Calculated properties

Within r2SCAN meta-GGA, Ag4ZrF10 (#87) (remark: has imaginary modes) is found to have a frequency of the most unstable phonon mode of -129 cm-1.
Within r2SCAN meta-GGA, BaCa6O(PO4)4 (R-3m) (remark: has imaginary modes) is found to have a frequency of the most unstable phonon mode of -46 cm-1, a maximum phonon wavenumber of 1137 cm-1 and a highest zone-center longitudinal optical phonon frequency of 1137 cm-1.
Within r²SCAN+rVV10, C6H6O6U (#58) (remark: has imaginary modes) is found to have a frequency of the most unstable phonon mode of -88 cm-1 and a maximum phonon wavenumber of 3258 cm-1.
GaV3O8 (#8) was studied in r²SCAN+U (remark: has imaginary modes), where its frequency of the most unstable phonon mode equals -40 cm-1, its maximum phonon wavenumber equals 994 cm-1 and its highest zone-center longitudinal optical phonon frequency equals 986 cm-1.